Simulation summary

DFT (r2SCAN) run on HfZrO in No. 156 finished: lowest zone-centre optic mode frequency (negative when imaginary) = 111.0 1/cm
r2SCAN+rVV10 run on Rb5AgAs2 in P63/mmc finished: Ag–As nearest-neighbor distance = 2.51 angstrom, Rb–As nearest-neighbor distance = 3.43 angstrom, Rb–Ag nearest-neighbor distance = 3.44 angstrom
r2SCAN+U run on FeInCr2O8 in No. 12 finished: shear modulus G = 46.5 GPa, elastic modulus = 119 GPa, transverse contraction ratio = 0.28, ρ_calc = 4.39 g/cm3, B = 81.1 GPa, universal anisotropy factor AU = 0.46
DFT (r2SCAN) run on Sc2TiO5 in No. 36 finished: highest longitudinal piezoelectric constant e = 0.13 C/m2, effective d33 along the optimum direction = 0.8 pC/N, largest shear piezoelectric modulus d = 2.3 pC/N, absolute value of the hydrostatic piezoelectric charge coefficient = 0.2 pC/N, highest longitudinal piezoelectric coefficient g = 5.5 mV m/N, largest squared thickness coupling factor = 0.0 %
r2SCAN+rVV10 run on C12H12CoN10O10S2 in No. 2 finished: convex hull distance ΔE_hull = 451 meV/atom, cohesion energy = 4.64 eV per atom, ρ_calc = 1.94 g/cm3
r2SCAN+rVV10 run on film of Pa-3 PtAs2(100) on Fm-3m CaSe(100) finished: work of separation per unit area = 0.671 J/m², minimum distance across the interface d_min = 2.94 angstrom, interfacial dipole = 0.939 eV
DFT (r2SCAN) run on Ni3Sn-type Ti3In, +1% biaxial strain parallel to (0001), zero out-of-plane strain finished: density of states within about 0.2 eV of the Fermi energy = 0.876 states/eV per atom, energy relative to the unstrained structure = 2.328 meV/atom, mean in-plane normal stress in the tension-positive convention = 2.619 GPa
DFT (r2SCAN) run on FeCo2Ir2ZnGa2 in No. 123, (2+2) SL finished: net spin moment = 0.67 μB/atom
hybrid DFT (HSE06) run on Sr2AlTaO6 in No. 123, initial symmetry P4/mmm, configuration 1 finished: unit-cell edge length a = 5.486 angstrom, unit cell dimension c = 3.961 angstrom, ρ_calc = 6.676 g/cm3, average nearest-neighbour interatomic distance = 2.103 angstrom, smallest separation between any aluminum atom and another atom = 1.925 angstrom
DFT (r2SCAN) run on TiTaPd2 in P4/mmm finished: ε″ (interband, 0.5 eV) = 65, ε″ (interband, 0.75 eV) = 45, ε″ (interband, 1 eV) = 40, ε″ (interband, 1.25 eV) = 34, ε″ (interband, 1.5 eV) = 29, ε″ (interband, 2 eV) = 16
DFT (r2SCAN) run on Ca2PaScP4 in No. 10 finished: atomic volume = 22.8 Å^3/atom
DFT (r2SCAN) run on LaY2Sc3O9 in No. 8 finished: atomic volume = 12.9 Å^3/atom
hybrid DFT (HSE06) run on Na2PtH4 in No. 139 finished: high-frequency dielectric constant = 3.20, refractive index = 1.79, double refraction = 0.048, sub-gap reflectivity R = 0.080, electronic polarizability = 9.09 Å³ per formula unit
DFT (r2SCAN) run on GaN, N self-interstitial neighboring a Sn substitutional on Ga finished: complex binding energy for Sn(Ga) (q = +1) + N(i) (q = +1) ⇌ (Sn(Ga)–N(i)) (q = +2) (energy released on pairing) = -0.88 eV, complex binding energy for Sn(Ga) (q = +1) + N(i) (q = 0) ⇌ (Sn(Ga)–N(i)) (q = +1) (energy released on pairing) = -0.22 eV, complex binding energy for Sn(Ga) (q = +1) + N(i) (q = -1) ⇌ (Sn(Ga)–N(i)) (q = 0) (energy released on pairing) = 0.59 eV
DFT (r2SCAN) run on LaFeC in No. 12 finished: electric field gradient Vzz at C = -1.73 ×10²¹ V/m², EFG asymmetry parameter η at the C site = 0.34
MACE-MPA-0 (machine-learned potential) run on GaGeO3 in No. 162 finished: C44 = 45.89 GPa, isotropic Poisson ratio (VRH) = 0.299, polycrystalline P-wave velocity = 6.524 km/s, transverse acoustic velocity vT in polycrystalline form = 3.490 km/s, Debye characteristic temperature from elastic data = 493.8 K
HSE12+SOC run on BaPbSe2 in P63/mmc finished: me* = 0.25 m0
r2SCAN+D3(BJ) run on C6H12P2O8 in No. 2 finished: me* = 1.54 m0
DFT (r2SCAN) run on ZrSe2 in No. 186 finished: powder d_eff = 12.1 pm/V, max. d_SHG (all polarizations parallel) = 29.6 pm/V, Miller's delta = 0.016 pm/V
DFT (r2SCAN) run on Ba2Y(BO3)2Cl in No. 11 finished: average on-site IFC (Ba) = 92 N/m, average on-site IFC (Y) = 250 N/m, average on-site IFC (B) = 620 N/m, average on-site IFC (O) = 300 N/m, average on-site IFC (Cl) = 36 N/m
r2SCAN+U run on ZnFeAlO4 in No. 74 finished: convex hull distance ΔE_hull = 13 meV/atom, ρ_calc = 4.99 g/cm3
r2SCAN + SOC run on K2SnAs2S6 in P-3 finished: undoped thermopower at 900 K with ∇T along a = -476 uV/K, thermopower S (undoped, c direction, 900 K) = -647 uV/K
hybrid DFT (HSE06) run on Cl as an interstitial at the interface of TiSi(010) on Si(110), 1.59×10¹⁴ per cm² (remark: another sort of site lies lower; this method puts another site lower; a lone dopant may differ; an idealized interface; the same calculation in r2SCAN failed its lab check) finished: Schottky barrier height for electrons = 0.55 eV, hole barrier height = 0.60 eV
HSE06+D3 run on GaSe2 in P-1 finished: calculated minimum direct band gap = 1.42 eV, calculated band gap in the presence of spin-orbit coupling = 1.32 eV, ρ_calc = 5.21 g/cm3, energy above the convex hull of competing phases = 88 meV/atom